TiP (P63/mmc) by r²SCAN -> plasma energy 2.9 eV, root mean square Fermi speed 0.35 ×10⁶ m/s, coupling weighted logarithmic mean phonon energy 29 meV, coupling weighted root mean square phonon energy 33 meV, lambda times mean square phonon energy 190 meV², phonon energy below which half of lambda lies 28 meV
Sc3P2 (Pnma, orthorhombic) by r²SCAN -> plasma energy 2.0 eV, root mean square Fermi speed 0.24 ×10⁶ m/s, coupling weighted logarithmic mean phonon energy 24 meV, coupling weighted root mean square phonon energy 27 meV, lambda times mean square phonon energy 160 meV², phonon energy below which half of lambda lies 24 meV
Ti2GeSi3 (C2221) by r²SCAN -> plasma energy 5.2 eV, root mean square Fermi speed 0.63 ×10⁶ m/s, coupling weighted logarithmic mean phonon energy 27 meV, coupling weighted root mean square phonon energy 31 meV, lambda times mean square phonon energy 320 meV², phonon energy below which half of lambda lies 29 meV
La12Ni6Zn (Im-3) by r²SCAN -> plasma energy 2.2 eV, root mean square Fermi speed 0.25 ×10⁶ m/s, coupling weighted logarithmic mean phonon energy 5.7 meV, coupling weighted root mean square phonon energy 7.5 meV, lambda times mean square phonon energy 62 meV², phonon energy below which half of lambda lies 5.5 meV
CoNiSi4 (R-3m) by r²SCAN -> plasma energy 5.8 eV, root mean square Fermi speed 0.99 ×10⁶ m/s, coupling weighted logarithmic mean phonon energy 29 meV, coupling weighted root mean square phonon energy 36 meV, lambda times mean square phonon energy 290 meV², phonon energy below which half of lambda lies 38 meV
AgLuSi (P-62m, hexagonal) by r²SCAN -> plasma energy 1.5 eV, root mean square Fermi speed 0.36 ×10⁶ m/s, coupling weighted logarithmic mean phonon energy 15 meV, coupling weighted root mean square phonon energy 22 meV, lambda times mean square phonon energy 62 meV², phonon energy below which half of lambda lies 13 meV
SnCa2Ge2 (P4/mbm, tetragonal) by r²SCAN -> plasma energy 4.1 eV, root mean square Fermi speed 0.65 ×10⁶ m/s, coupling weighted logarithmic mean phonon energy 12 meV, coupling weighted root mean square phonon energy 14 meV, lambda times mean square phonon energy 110 meV², phonon energy below which half of lambda lies 12 meV
AgZr2 (I4/mmm, tetragonal) by r²SCAN -> plasma energy 3.9 eV, root mean square Fermi speed 0.48 ×10⁶ m/s, coupling weighted logarithmic mean phonon energy 11 meV, coupling weighted root mean square phonon energy 14 meV, lambda times mean square phonon energy 73 meV², phonon energy below which half of lambda lies 10 meV
AlHf2N MAX phase by PBEsol + spin-orbit coupling -> plasma energy 4.1 eV, root mean square Fermi speed 0.54 ×10⁶ m/s, states of both spins at Fermi level 0.34 per eV per atom, electron phonon coupling lambda 0.30, transport electron phonon coupling 0.31, phonon energy below which half of the transport coupling lies 21 meV
ScNiC2 (P4/nmm) by r²SCAN -> plasma energy (a) 3.9 eV, plasma energy (c) 3.9 eV